We ran r2SCAN meta-GGA on Co-Fe-B-Ta amorphous alloy (29 at.% Fe, 20 at.% B and 5 at.% Ta, balance Co) (remark: a learned potential made the glass) and found that its density ρ is 8.71 g/cc. When orthorhombic Zr2GeN4 (space group Pmma) is calculated with HSE06 hybrid DFT, the density ρ is 5.98 g/cc. When Tl2MoO6 (space group C2/c) is calculated with r2SCAN meta-GGA, the density ρ is 8.20 g/cc, the ΔE vs. competing phases is 5 meV per atom and the cohesive energy Ec is 4.34 eV/atom. When Cd2InSb5 (space group C2/m) is calculated with r2SCAN+rVV10, the density ρ is 7.05 g/cc, the ΔE vs. competing phases is 144 meV per atom, the cohesive energy Ec is 2.36 eV/atom and the density of states at the Fermi level is 0.47 per eV per atom. When monoclinic cobalt palladium niobium sulfide (Co2PdNb4S12) (space group C2/m) is calculated with r2SCAN meta-GGA, the density ρ is 4.33 g/cc, the ΔE vs. competing phases is -1 meV per atom, the cohesive energy Ec is 4.90 eV/atom and the density of states at the Fermi level is 0.06 per eV per atom. When amorphous Ge50Si50 oxide is calculated with r2SCAN+rVV10 (remark: a learned potential made the glass), the density ρ is 2.93 g/cc. We ran r2SCAN meta-GGA on triclinic Mg-In-Sn compound Mg2In6Sn (space group P-1) and found that its density ρ is 6.26 g/cc, its cohesive energy Ec is 2.39 eV/atom and its density of states at the Fermi level is 0.40 per eV per atom. When tetragonal V-Mn-Rh-Ga compound VMnRh4Ga2 (space group P4/mmm) is calculated with r2SCAN meta-GGA, the density ρ is 9.97 g/cc. We ran r2SCAN+rVV10 on GdSbTe3 (space group R3m) and found that its density ρ is 6.52 g/cc, its ΔE vs. competing phases is 36 meV per atom and its cohesive energy Ec is 3.77 eV/atom. When orthorhombic strontium niobium oxide (SrNbO3) (space group Pnma) is calculated with r2SCAN meta-GGA, the density ρ is 5.80 g/cc. When NiTeSe5 (space group P1) is calculated with r2SCAN+rVV10, the density ρ is 6.08 g/cc, the ΔE vs. competing phases is 119 meV per atom, the cohesive energy Ec is 3.02 eV/atom and the density of states at the Fermi level is 0.37 per eV per atom. When C40 TaGe2 is calculated with DFT (PBEsol), the density ρ is 11.42 g/cc, the mean NN distance is 2.652 Å, the cell parameter a is 4.942 Å, the lattice parameter c is 6.730 Å and the mean distance d_avg of the 14 nearest atoms from the Ge site is 2.935 Å. Experiment gives it a density of 11.392 g/cm³ (CrSi2 type, X-ray density) and a = 4.95, c = 6.74 Å (hexagonal). We ran r2SCAN meta-GGA on tetragonal Rh-Al compound RhAl8 (space group I4/mmm) (remark: elastically unstable) and found that its density ρ is 3.85 g/cc. When a-SiYON (34.3 at.% Si, 5.6 at.% Y, 26.5 at.% O and 33.7 at.% N) is calculated with r2SCAN+rVV10 (remark: a learned potential made the glass), the density ρ is 3.201 g/cc, the Young's modulus of elasticity is 159.411 GPa, the average cation coordination number is 4.332, the average bond length is 1.842 Å and the energy of formation is -1.943 eV/atom. We ran r2SCAN+rVV10 on a-Ge-Te-S (33 at.% Te and 26 at.% S, balance Ge) (remark: a learned potential made the glass) and found that its density ρ is 4.516 g/cc, its Young's modulus of elasticity is 24.533 GPa, its mean coordination number ⟨r⟩ is 2.790, its average bond length is 2.494 Å and its energy of formation is -0.068 eV/atom. When monoclinic PdRb2AsP (space group P21/m) is calculated with r2SCAN meta-GGA, the density ρ is 4.254 g/cc, the mean NN distance is 2.775 Å, the cell parameter a is 6.687 Å, the unit-cell parameter b is 6.118 Å, the lattice parameter c is 7.980 Å and the interaxial angle β in the conventional cell is 113.6 degrees. We ran r2SCAN meta-GGA on orthorhombic Ti-Nb-V-Sn compound TiNbVSn (space group Pmmm) and found that its density ρ is 7.33 g/cc, its ΔE vs. competing phases is 97 meV per atom, its cohesive energy Ec is 4.97 eV/atom and its density of states at the Fermi level is 0.96 per eV per atom. We ran r2SCAN+rVV10 on orthorhombic Ca4N2S (space group Cmcm) and found that its density ρ is 2.79 g/cc, its ΔE vs. competing phases is 12 meV per atom and its cohesive energy Ec is 4.49 eV/atom. When tetragonal CuHfGeAs (space group P4/nmm) is calculated with r2SCAN meta-GGA, the density ρ is 9.89 g/cc, the ΔE vs. competing phases is 19 meV per atom, the cohesive energy Ec is 4.81 eV/atom and the density of states at the Fermi level is 0.13 per eV per atom. We ran r2SCAN+rVV10 on LaNiI (space group P-3m1) and found that its density ρ is 6.12 g/cc, its ΔE vs. competing phases is 31 meV per atom and its cohesive energy Ec is 4.49 eV/atom. When monoclinic tungsten oxide (W2O5) (space group P2/m) is calculated with r2SCAN+U, the density ρ is 7.89 g/cc and the density of states at the Fermi level is 0.134 per eV per atom. We ran r2SCAN+U on trigonal barium manganese tantalum oxide (Ba3MnTa2O9) (space group P-3m1) and found that its density ρ is 7.66 g/cc and its ΔE vs. competing phases is -69 meV per atom. Experimentally, Ba3MnTa2O9 (P-3m1) has a density of 7.709 g/cm³ (perovskite, theoretical density from lattice constants). We ran r2SCAN meta-GGA on SiO (space group P21) and found that its density ρ is 2.45 g/cc, its ΔE vs. competing phases is 84 meV per atom and its cohesive energy Ec is 5.94 eV/atom. When SiO (phase not stated) is measured, the density is 2.24 g/cm³. When hexagonal Tm-Mn-Ga-Sn compound TmMn6Ga2Sn4 (space group P6/mmm) is calculated with r2SCAN meta-GGA, the density ρ is 7.90 g/cc, the ΔE vs. competing phases is 7 meV per atom and the density of states at the Fermi level is 0.60 per eV per atom.